First-principles data

Mn4PAs3 [No. 6] by r²SCAN (remark: doubtful: it includes the strain energy of another functional's geometry) -> ΔHf -0.29 eV/atom
LaAu2Si2 [I4/mmm] by PBEsol+SOC -> plasma energy ħω_p 4.7 eV, square root of the mean-square Fermi velocity 0.76 ×10⁶ m/s, electron–phonon coupling-weighted log-average phonon energy ħω_log 12 meV, α²F(ω)/ω-weighted RMS phonon energy 20 meV, product λ⟨ω²⟩ of electron-phonon coupling strength and mean-square phonon energy 130 meV², median phonon energy weighted by α²F(ω)/ω 9.2 meV
Zr2CN [No. 166] by r²SCAN -> mean atomic volume 12.6 Å3/atom
CuTeSCl [No. 14] by r2SCAN+rVV10 -> ΔHf -0.40 eV/atom
Ba6SeS5 [No. 12] by r2SCAN+rVV10 and r2SCAN -> αh 3.03, h⁺ polaron binding energy 95 meV, hole polaron effective mass 1.8 m_0, effective LO phonon energy ħω_LO 30 meV
Sn2SeS3 [No. 8] by r2SCAN+rVV10 and r2SCAN -> highest thickness-shear piezoelectric coupling K² 0.1 %, maximum effective transverse piezoelectric stress constant of a clamped thin film 0.09 C m⁻², highest figure of merit for piezoelectric energy harvesting 0.06 GPa
I8Br3Cl [No. 1] by rVV10 (remark: doubtful) -> CBM effective mass 1.18 m_0
CaBi7Ti6O24 [No. 1] by r²SCAN -> stiffness coefficient c44 49.3 GPa, stiffness coefficient c55 63.3 GPa, stiffness coefficient c66 58.8 GPa, stiffness coefficient c14 -7.1 GPa, stiffness coefficient c15 0.7 GPa, stiffness coefficient c16 -3.5 GPa
Cs2TlLaBr6 [No. 14] by r2SCAN+rVV10 -> EFG Vzz (La) 2.39 ×10²¹ V/m², ηQ(La) 0.53, magnitude of the La quadrupole coupling constant 11.9 MHz, highest-frequency La NQR line 2.48 MHz
MgAg12Ga3 [No. 123] by r²SCAN -> bulk elastic modulus 94 GPa
CsSmCdSe3 [No. 63], at 300 K by r2SCAN+rVV10 -> heat-carrier mean free path (median) 12 nm, median heat-carrier speed 1.4 km s⁻¹, κ-weighted median phonon relaxation time 9.5 ps
LiBaSbICl5 [P1] by PBEsol -> CBM effective mass 0.71 m_0
Mn2(PO4)F [C2/c] by r2SCAN+U and HSE06 -> frequency of the strongest IR mode 1009 cm-1, integrated molar absorption coefficient of the strongest IR band 972 km/mol, combined IR intensity of all vibrational modes 4705 km/mol, highest polar LO phonon frequency 1133 cm-1
Ti10NbW2MoN14 [P1] by r²SCAN -> ρ 7.51 g/cm3, formation energy ΔEcp relative to the most competing phases 95 meV per atom
Ti4InC2As [No. 187] by r²SCAN -> N(EF) 0.47 per eV per atom
Ag2OF2 [No. 12] by r²SCAN -> CBM effective mass 3.00 m_0
amorphous Nb43Ti40La17 oxide by r2SCAN+rVV10 (remark: a learned potential made the glass) -> mass density 4.735 g/cm3, E 92.480 GPa, ⟨CN_cation⟩ 5.933, mean bond distance 2.079 Å, formation energy per atom -3.199 eV/atom
α-quartz silicon dioxide, carbon substitutional on oxygen adjacent to a nitrogen substitutional on oxygen (CO–NO) by HSE06 -> binding energy for EF at midgap (energy cost of separating the pair) 2.51 eV, binding energy for neutral defects (energy cost of separating the pair) 2.66 eV
Tl3ErSb2S6 [No. 12], 121Sb Mössbauer effect by r2SCAN+rVV10 -> Sb isomer shift relative to InSb -8.55 mm/s, Mössbauer quadrupole coupling of antimony 0.33 mm/s, EFG Vzz (Sb) -0.74 ×10²¹ V/m², ηQ(Sb) 0.04
C6H18N16O6 [No. 2] by r2SCAN+rVV10 -> mean atomic volume 8.4 Å3/atom
CsBiVCl6 [No. 149] by r2SCAN+U+rVV10 -> energy above hull (E_hull) 50 meV per atom, ρ 3.31 g/cm3, formation enthalpy with spin-orbit coupling -1.516 eV/atom
Hg3STe2 [No. 44] by vdW-DF2 -> wavenumber of the lowest-lying optical phonon at the Brillouin zone centre (negative if imaginary) 11.28 cm-1
MgRhSi [No. 62] by r²SCAN -> EFG Vzz (Mg) -1.00 ×10²¹ V/m², ηQ(Mg) 0.01, magnitude of the Mg quadrupole coupling constant 4.84 MHz, highest-frequency Mg NQR line 1.45 MHz, EFG Vzz (Rh) 2.99 ×10²¹ V/m², ηQ(Rh) 0.91
non-crystalline Al0.57Si0.43O1.12N0.39 by HSE06 (remark: a learned potential made the glass) -> calculated electronic gap counting tail states 4.347 eV